Calculated properties

When In3PTe3 (space group Pmn21) is calculated with r2SCAN, the conventional cell volume is 469.0 Å³ and the number of formula units Z is 2.
We ran HSE06 on Sr2ScNbO6 (space group C2/m) and found that its conventional cell volume (20 atoms) is 261.4 Å³ and its volume per atom is 13.07 Å³.
We ran r2SCAN on hexagonal Gd2O2S (space group P-3m1) and found that its conventional cell volume is 85.80 Å³ and its number of formula units Z is 1.
We ran HSE06 on La2Ni3Ge (space group R-3m) (remark: doubtful: it relaxed to a cell whose proportions differ from the given one's by over 8%) and found that its conventional cell volume (hexagonal axes, Z = 3) is 316.9 Å³ and its volume per atom is 17.61 Å³.
When MgGeN2 (space group R-3m) is calculated with r2SCAN, the conventional cell volume (hexagonal axes, Z = 3) is 112.8 Å³.
When AgTe5 (space group P-1) is calculated with optB86b-vdW, the conventional cell volume (12 atoms) is 365.9 Å³.
When LiSn(CN2)N (space group P3m1) is calculated with HSE06, the conventional cell volume (6 atoms) is 77.10 Å³.
We ran PBEsol on Ti3P-type Ta3Si and found that its conventional cell volume (32 atoms) is 529.0 Å³.
When InGaSbAs (space group R3m) is calculated with r2SCAN, the conventional cell volume (hexagonal axes) is 690.5 Å³ and the number of atoms in the cell is 24.
When Zr6PdBi2 (space group P-62m) is calculated with PBEsol, the conventional cell volume is 198.6 Å³, the number of atoms in the cell is 9 and the volume per atom is 22.07 Å³.
We ran r2SCAN on orthorhombic CaTiO3 (space group Pnma) and found that its conventional cell volume is 222.8 Å³ and its number of formula units Z is 4.
When K4TlInCl6 (space group C2/m) is calculated with LDA, the conventional cell volume is 692.5 Å³, the number of atoms in the cell is 24 and the volume per atom is 28.85 Å³.
When K4NaCuSb2 (space group R-3m) is calculated with PBEsol, the conventional cell volume (hexagonal axes, 24 atoms) is 815.0 Å³.
We ran PBEsol on Al6N3P2As (space group Pm) and found that its conventional cell volume is 178.5 Å³ and its number of formula units Z is 1.
We ran HISS on Mn2Ni3AlS8 (space group R-3m) and found that its conventional cell volume (hexagonal axes) is 744.6 Å³, its number of atoms in the cell is 42 and its volume per atom is 17.73 Å³.
We ran SG4 on KNaGe2H6 (space group Pm) and found that its conventional cell volume is 145.2 Å³, its number of formula units Z is 1 and its volume per atom is 14.52 Å³.
When BaPbRhGe2 (space group Fmm2) is calculated with PBEsol, the conventional cell volume (Z = 4) is 462.6 Å³ and the volume per atom is 23.13 Å³.
We ran PET-OMat-S (machine-learned potential) on Hf4GeC2S (space group P-6m2) and found that its conventional cell volume is 123.9 Å³ and its number of formula units Z is 1.
We ran r2SCAN+U on Rb2Ba2NpO6 (space group C2/m) and found that its conventional cell volume (Z = 2) is 486.9 Å³.
We ran r2SCAN+rVV10 on ReCl3 (space group R-3m) and found that its conventional cell volume (hexagonal axes, 72 atoms) is 1835 Å³.
We ran r2SCAN on K7Sr2Ni (space group C2/m) and found that its conventional cell volume (Z = 4) is 2532 Å³.
We ran r2SCAN+D3(BJ) on Rn (space group Im-3m) and found that its conventional cell volume is 135.6 Å³, its number of atoms in the cell is 2 and its volume per atom is 67.81 Å³.
We ran r2SCAN on Au9In3BiSb2 (space group R3) and found that its conventional cell volume (hexagonal axes) is 1021 Å³, its number of formula units Z is 3 and its volume per atom is 22.69 Å³.
We ran PET-OMat-S (machine-learned potential) on W2MoNi (space group Fm-3m) and found that its conventional cell volume is 238.2 Å³ and its number of atoms in the cell is 16.
We ran r2SCAN on Ca3Fe2CuO6 (space group C2/m) and found that its conventional cell volume (Z = 2) is 288.0 Å³.
We ran r2SCAN+D3(BJ) on Zr2SnS2Se4 (space group P3m1) and found that its conventional cell volume (9 atoms) is 222.4 Å³ and its volume per atom is 24.71 Å³.
We ran CHGNet 0.3.0 (machine-learned potential) on LaNi7O12 (space group Im-3) and found that its conventional cell volume is 391.7 Å³ and its number of formula units Z is 2.
We ran PBEsol on LiCN (space group Pnma) and found that its conventional cell volume is 211.3 Å³ and its number of formula units Z is 4.
When SnGe3 (space group Pmm2) is calculated with PET-MAD-S 1.6 (machine-learned potential), the conventional cell volume is 208.2 Å³, the number of formula units Z is 2 and the volume per atom is 26.03 Å³.
When AuAlH4 (space group Cmmm) is calculated with rev-vdW-DF2, the conventional cell volume is 132.6 Å³, the number of formula units Z is 2 and the volume per atom is 11.05 Å³.
We ran revPBE+D3 on BaZnOS (space group Cmcm) and found that its conventional cell volume is 306.4 Å³ and its number of formula units Z is 4.
When LiScSTe (space group P3m1) is calculated with HSE06, the conventional cell volume is 95.20 Å³ and the number of atoms in the cell is 4.